Computed values

| formula | symmetry | theory | RI at 589 nm (along a) | refractive index n<sub>b</sub> at 589 nm | RI at 589 nm (along c) |
|---|---|---|---|---|---|
| PbBi<sub>2</sub>Ta<sub>2</sub>O<sub>9</sub> | Cmcm | r²SCAN shifted to the HSE06 gap | 2.35 | 2.43 | 2.39 |